First-principles data

InAl3N3Sb (P3m1) / r2SCAN+rVV10 / density 5.023 g/cc / average nearest-neighbour interatomic distance 2.042 Å / unit-cell parameter a 3.119 Å / c-axis lattice parameter 14.11 Å / mean first-shell distance at the In site 2.269 Å
Rb2AgVS4 (Fddd) / G0W0@HSE06 / minimum direct energy gap E_g from HSE06-based G₀W₀ 3.07 eV / smallest vertical gap relative to the band gap E_g, both from HSE06-based G₀W₀ 0.14 eV